Calculations on As1 Pb3 Zr5 (P63/mcm) with DFT (r2SCAN) yield a colour CIELAB (L*) of 75, a colour CIELAB (a*) of 3, a colour CIELAB (b*) of 4 and a colour CIELAB (C*) of 5.